Calculated properties

[r²SCAN, of the electrons alone, at long wavelengths] In(SH)S (#31): index of refraction = 2.585, refractive index anisotropy (Δn) = 0.088
[r2SCAN meta-GGA] AlB2-type VB2, [0001], [11-20] shear strain component = +6.75%: density of electronic states g(E) within roughly 0.2 eV on either side of the Fermi level = 0.380 states/eV per atom, mean Fermi velocity ⟨vF⟩ = 5.098 10⁵ m/s, Drude plasma energy ħω_p averaged over directions = 6.136 eV, product of resistivity and electron mean free path, averaged over directions = 7.350 10⁻¹⁶ Ω m², strain energy Es = 26.01 meV/atom, tangential stress = 16.00 GPa
[r2SCAN meta-GGA] ZrTiTaB6 (#183): shear modulus = 238 GPa, modulus of elasticity = 553 GPa
[MS2] B2NP (#115): hole effective mass (harmonic mean over directions) = 0.356 mₑ
[DFT (PBE)] Cu: density of electronic states g(E) within roughly 0.2 eV on either side of the Fermi level = 0.307 states/eV per atom, mean Fermi velocity ⟨vF⟩ = 10.78 10⁵ m/s, Drude plasma energy ħω_p averaged over directions = 8.894 eV, product of resistivity and electron mean free path, averaged over directions = 6.739 10⁻¹⁶ Ω m²; vs measured: plasma energy 8.88 eV (Drude fit to measured dielectric function)
[HSE06+D3] ordered TeBr0.5Cl0.5 (#12): average volume per atom = 30.5 Å3/atom
[DFT (PBEsol)] dolomite CaMgC2O6, at 9 gigapascals: lowest optical phonon frequency at Γ (imaginary shown as negative) = 126.3 cm^-1, average lattice thermal conductivity at 300 K = 6.918 W/(m K), κL perpendicular to c at 300 K = 7.236 W/(m K), phonon thermal conductivity along the c-axis at 300 K = 6.283 W/(m K), orientation-averaged phonon thermal conductivity at 300 K for isotopically pure material = 6.952 W/(m K); vs measured: CaMgC2O6 (dolomite, R-3) at ambient pressure: thermal conductivity 5.5 W/(m K) (polycrystal, 298 K, average over crystal orientations), thermal conductivity 4.7 W/(m K) (single crystal, in the basal plane, 298 K), thermal conductivity 4.3 W/(m K) (single crystal, along c, 298 K)
[WC] LiInO2 (I41/amd): average volume per atom = 11.1 Å3/atom
[DFT (PBE)] Ta4Ni (I4/m): net magnetic moment μ = 0.00 μB/atom
[DFT (PBEsol)] chalcopyrite CuGaS2: cell length a = 5.283 Å, lattice parameter c = 10.48 Å, crystal density = 4.482 g/cc, mean NN distance = 2.276 Å; vs measured: a = 5.351, c = 10.484 Å (chalcopyrite, single crystal, X-ray diffraction), density 4.45 g/cm³ (single crystal)
[r2SCAN meta-GGA] CrRe3B2 (#42): bulk modulus = 349 GPa
[DFT (PBEsol)] Os (P63/mmc), at 3 GPa: ΔV/V = -0.679 %
[r2SCAN meta-GGA] AlTiO3(OH) (#6): average volume per atom = 8.6 Å3/atom
[DFT (PBE)] Ti2Ag (#139), fixed Zr2Ag cell (remark: doubtful): density of electronic states g(E) within roughly 0.2 eV on either side of the Fermi level = 0.737 states/eV per atom
[rev-vdW-DF2] YGaCCl2 (R3m): crystal density = 4.07 g/cc
[a fit to the RPA's screening (on r²SCAN's bands)] Cs2K3AgAs2 (#20): inverse screening length = 1.07 Å⁻¹